Calculated properties

With r²SCAN+SOC, we obtain for NbTaHfC2 (space group C2) a unit cell volume of 137.6 Å³ and a number of atoms in the cell of 10. Calculations on La4BaSe6 (space group Cmcm) with r²SCAN+rVV10 yield a unit cell volume of 1351 Å³ and a number of formula units Z of 4. Calculations on AlZnNbSi (space group P4/nmm) with r2SCAN meta-GGA yield a volume of the conventional unit cell of 120.1 Å³, a number of formula units Z of 2 and a volume per atom of 15.01 Å³. Calculations on Mg4RbKAs2S2 (space group C222) with optB88-vdW yield a volume of the unit cell of 611.6 Å³ and a number of atoms in the cell of 20. With DFT-LDA, we obtain for Ne (space group Fm-3m) a cell volume V (4 atoms) of 57.47 Å³. Calculations on AlYBi2O6 (space group P4/mmm) with CHGNet 0.3.0 (machine-learned potential) yield a unit cell volume (Z = 1) of 137.4 Å³ and a volume per atom of 13.74 Å³. Calculations on LiAu3Y4 (space group P4/mmm) with r2SCAN meta-GGA yield a unit cell volume (8 atoms) of 190.1 Å³. Calculations on Rh2SrSb2 (space group P3221) with PET-MAD-S 1.6 (machine-learned potential) yield a volume of the conventional unit cell of 372.8 Å³ and a number of atoms in the cell of 15. With r2SCAN meta-GGA, we obtain for Ga3Ni2Ba (space group Cmcm) a unit cell volume of 424.6 Å³, a number of formula units Z of 4 and a volume per atom of 17.69 Å³. With PET-OMat-S (machine-learned potential), we obtain for Cu3Pt (space group Pmmm) a unit cell volume of 51.55 Å³ and a number of formula units Z of 1. With SevenNet-0 (machine-learned potential), we obtain for M'-TaYO4 a unit cell volume of 152.6 Å³ and a number of atoms in the cell of 12. With vdW-DF2, we obtain for beta-Ga2Se3 (space group Cc) a volume of the unit cell (20 atoms) of 564.6 Å³ and a volume per atom of 28.23 Å³. Calculations on CaAg2In (space group Fm-3m) with r²SCAN-L yield a unit cell volume (Z = 4) of 349.5 Å³. Calculations on AgBiTe2 (space group R-3m) with r²SCAN+rVV10 yield a conventional cell volume (hexagonal axes, 12 atoms) of 348.4 Å³. Calculations on Al7Au3Gd (space group R-3c) with GGA-PBE yield a volume of the unit cell (hexagonal axes, Z = 6) of 1208 Å³ and a volume per atom of 18.31 Å³. With TPSS, we obtain for marcasite FeS2 (space group Pnnm) a volume of the conventional unit cell (6 atoms) of 81.53 Å³. With r2SCAN meta-GGA, we obtain for BiNb2TaO10 (space group Amm2) a cell volume (Z = 2) of 493.2 Å³. With r2SCAN meta-GGA, we obtain for CsSH (space group P4mm) a volume of the conventional unit cell of 80.37 Å³ and a number of atoms in the cell of 3. With GGA-PBEsol, we obtain for TaTeS3 (space group Ama2) a cell volume of 509.2 Å³, a number of atoms in the cell of 20 and a volume per atom of 25.46 Å³. With GGA-PBEsol, we obtain for MoNb (space group Pm-3m) a conventional cell volume of 32.53 Å³ and a number of formula units Z of 1. Calculations on Bi2TeS (space group R3m) with DFT-LDA yield a conventional cell volume (hexagonal axes, 12 atoms) of 331.4 Å³. With HSE12s+SOC, we obtain for A15 Mo3Si (space group Pm-3n) a volume of the conventional unit cell (8 atoms) of 114.3 Å³. Calculations on MgB2F8 (space group R-3) with r2SCAN meta-GGA yield a volume of the conventional unit cell (hexagonal axes, Z = 3) of 408.5 Å³. Calculations on NaYIn2I6 (space group R3) with r2SCAN meta-GGA yield a volume of the unit cell (hexagonal axes) of 1294 Å³ and a number of atoms in the cell of 30.